With HSE06, we obtain for cubic spinel zinc indate (temperature: 300) a lattice thermal conductivity in its best direction at 300 K by the Boltzmann equation in HSE06 of 17.09 W/(m K), a mean lattice thermal conductivity with one isotope of each element at 300 K by the Boltzmann equation in HSE06 of 17.26 W/(m K), a share of the heat-carrying phonons' scattering that is by four-phonon collisions at 300 K by the Boltzmann equation in HSE06 of 5.0 %, a free path beyond which half of the heat is carried at 300 K by the Boltzmann equation in HSE06 of 111.6 nm, a lattice thermal conductivity along a at 300 K by the Boltzmann equation in HSE06 of 17.09 W/(m K) and a lattice thermal conductivity along b at 300 K by the Boltzmann equation in HSE06 of 17.09 W/(m K). With HSE06, we obtain for trigonal Hf₅Rb₄O₁₂ in P-3m1 a lattice thermal conductivity in its best direction at 300 K by the Boltzmann equation in HSE06 of 7.16 W/(m K).